Task: estimate the r2SCAN result for LuVPO in Pmma, no. 51.
Answer: unit cell volume 135.6 Å³ and number of formula units Z 2

Q: What does PBEsol give for CsRbPb2F6 in Pm, no. 6 (remark: doubtful)?
A: The unit cell volume is 239.4 Å³, the number of atoms in the cell is 10 and the volume per atom is 23.94 Å³.

Q: What does r2SCAN give for Fe2CrAl in Fm-3m, no. 225?
A: The unit cell volume is 192.8 Å³, the number of formula units Z is 4 and the volume per atom is 12.05 Å³.

Task: estimate the CHGNet 0.3.0 (machine-learned potential) result for TiVO4 in I-4m2, no. 119.
Answer: unit cell volume 139.8 Å³ and number of atoms in the cell 12

Q: What does PET-OMAD-S (machine-learned potential) give for MgZnO2 in P4/mmm, no. 123?
A: The unit cell volume is 38.20 Å³ and the number of formula units Z is 1.

Q: What does r2SCAN give for SrHf(BO3)2 in P21/m, no. 11?
A: The unit cell volume (Z = 2) is 226.0 Å³.

Task: estimate the r2SCAN+rVV10 result for RbPuI4 in C2/m, no. 12.
Answer: unit cell volume (Z = 2) 561.2 Å³

Task: estimate the r2SCANh result for BiMg16In7P8N32 in Cm, no. 8.
Answer: unit cell volume 1528 Å³ and number of formula units Z 2

Q: What does r2SCAN give for Hf2Nb2CN3 in P2/m, no. 10?
A: The unit cell volume is 90.52 Å³ and the number of formula units Z is 1.

Task: estimate the rigid-ion Morse (force field) result for θ-aluminium oxide.
Answer: unit cell volume (20 atoms) 178.7 Å³

Q: What does PBEsol give for TiSiC2 in P3m1, no. 156?
A: The unit cell volume (Z = 1) is 46.00 Å³ and the volume per atom is 11.50 Å³.

Q: What does PBE+D3 give for FeSO4 in Pnma (remark: D3 may have made this false)?
A: The unit cell volume is 286.3 Å³, the number of atoms in the cell is 24 and the volume per atom is 11.93 Å³.